DFT results

Within r2SCAN+U, Li3NiScVMo2O8 in C222, #21 is found to have a total magnetic moment of 0.00 μB/formula unit.

VSbO4 in Pbcn, #60 was studied in r2SCAN, where its total magnetic moment equals 0.00 μB/formula unit.